RbMoSbO6 [Imma, no. 74]; r2SCAN; formation energy -1.94 eV/atom
TiNb2Si2 [P4/mbm]; WC (remark: doubtful: it includes the strain energy of another functional's geometry); formation energy -0.80 eV/atom
Fr2NaBiI6 [Fm-3m, no. 225]; r²SCAN+rVV10; formation energy -1.21 eV/atom
KNbS2 [P-6m2]; r2SCAN; formation energy -1.40 eV/atom
NaAg2Bi3Se6 [C2/m, no. 12]; r²SCAN+rVV10; formation energy -0.50 eV/atom
Tm3Ni6Al2 [Im-3m, no. 229]; r2SCAN; formation energy -0.60 eV/atom
AlSiSbN4 [R3, no. 146]; PBEsol; formation energy -0.29 eV/atom
Ba4InPu3O12 [Im-3m, no. 229]; r2SCAN; formation energy -3.07 eV/atom
BaCuBr5 [C2/c]; r²SCAN+rVV10; formation energy -1.21 eV/atom
Ag2CdO4 [I4_1/amd, no. 141]; r2SCAN; formation energy -0.35 eV/atom
Bi2O4F [C2/c]; r²SCAN+rVV10; formation energy -1.12 eV/atom
Cs4HgP2 [R-3m, no. 166]; PET-OMAD-S (machine-learned potential); formation energy -0.39 eV/atom
Ag5Au12Ga2 [C2/m, no. 12]; r2SCAN; formation energy -0.07 eV/atom
Sn2Bi2Te5 [P-3m1, no. 164]; rSCAN (remark: doubtful: it includes the strain energy of another functional's geometry); formation energy -0.26 eV/atom
HgNi5Br12 [C2/m, no. 12]; r²SCAN+U+rVV10; formation energy -0.63 eV/atom
Hf2Cl4IBr3 [P1, no. 1]; PET-OMat-S+D3(BJ) (machine-learned potential); formation energy -1.86 eV/atom
Mn3Sn5Br16 [Cm, no. 8]; r²SCAN+U+rVV10; formation energy -0.94 eV/atom
V3Si0.75Sb0.25 [Pm-3n, no. 223], random alloy; r2SCAN; formation energy -0.45 eV/atom
NdPd2Sb [P2_1/c, no. 14], ISPIN = 1; r²SCAN+rVV10; formation energy -0.94 eV/atom
YCoP [P6_3/mmc, no. 194]; r2SCAN; formation energy -1.08 eV/atom
Tl3AsSe3 (thallium arsenic selenide) [R3m, no. 160]; PBE+D3; formation energy -0.29 eV/atom
RbLi2BiBr5Cl [P1, no. 1]; r2SCAN; formation energy -1.59 eV/atom
full-Heusler LiPd2Ge; PBEsol; formation energy -0.63 eV/atom
H2Mn2O3 [P-3m1, no. 164]; rev-vdW-DF2 (remark: not the ground state); formation energy -1.17 eV/atom